Crystal  Space group  System  Method  Remark  Result  expt.
rhombohedral AuScS2  R-3m  temp. 600 K  r2SCAN meta-GGA  -  κL 3.5 W/m-K; κ_lat without phonon-isotope scattering 3.5 W/m-K; κ_lat (grain size 100 nm) 2.7 W/m-K; lattice contribution to the thermal diffusivity 2.0 mm²/s; constant-volume heat capacity 1.77 MJ/(m³ K); specific-heat-weighted anharmonic phonon linewidth in percent of frequency 4.2  -
CuGaTe1.5S0.5  I-42d  random alloy  r2SCAN+rVV10  -  cell volume per atom 25 Å^3/atom  -
tetragonal LiZnPS4  I-4  -  r2SCAN meta-GGA  -  in-plane (ab) electron effective mass 1.9 m₀; electron effective mass me* along the c direction 0.75 m₀  -
orthorhombic BaMgAg  Pnma  substitutional Li impurity at the Mg site, site fraction 1/8  MACE-MPA-0 (machine-learned potential)  -  substitution energy E_sub 0.1 eV  -
trigonal BiAlAsO6  P-31c  -  r2SCAN + SOC  The undoped crystal's own electrons and holes change the coefficient by 10 μV/K or more up to 10²¹ per cm³ at 300 K, up to 10²¹ at 600 K and up to 10²¹ at 900 K, and the second set's often at heavier doping and lower temperature too. Those values hang on the overlap, and on giving electrons and holes the same relaxation time. r2SCAN can close a real gap. HSE06 gives these bands no gap  Sa (undoped, 300 K) -1 uV/K; Sa (undoped, 600 K) 4 uV/K; Sa (undoped, 900 K) 11 uV/K; Sc (undoped, 300 K) 6 uV/K; Sc (undoped, 600 K) 9 uV/K; Sc (undoped, 900 K) 14 uV/K  -
tetragonal CdSiP2  I-42d  [110] axis strained by -2.4%, remaining dimensions unchanged  GLLB-SC  -  hole eff. mass (directional harmonic avg.) 0.339 m₀  unstrained CdSiP2 (chalcopyrite, I-42d): hole mass 0.7 m_e
tetragonal CuIn5  P4/mmm  -  SevenNet-0 (machine-learned potential)  -  E_f 0.0 eV per atom  -
orthorhombic Y2ZrScP2  Immm  -1.6% (001) biaxial strain  HSE06 hybrid DFT  -  lowest optical-branch frequency at the BZ center (negative for an imaginary mode) 121.3 cm-1  -
CrPd9Sn2  P4/mmm  -  r2SCAN meta-GGA  -  maximum sphere-projected spin moment 3.39 Bohr magnetons  -
orthorhombic RbNdMo2O8  Pbcn  substitutional Mg impurity at the Nd site, optimal growth conditions for forming the defect  r2SCAN with HSE06 band edges  -  defect formation energy with EF halfway between the VBM and CBM 0.88 eV  -
Fd-3m Si(111) on C2/m MgMoO4(110)  -  -  r2SCAN+rVV10 with HSE06 band edges  -  VBO (Si − MgMoO4) 3.98 eV  -
hexagonal LaMgTl  P-62m  (11-21) facet  r2SCAN meta-GGA  -  meta-GGA (r2SCAN) adsorption energy for *H -0.91 eV; meta-GGA (r2SCAN) adsorption energy for *S -3.27 eV; r²SCAN adsorption energy difference ΔE_H* − ΔE_S* 2.36 eV  -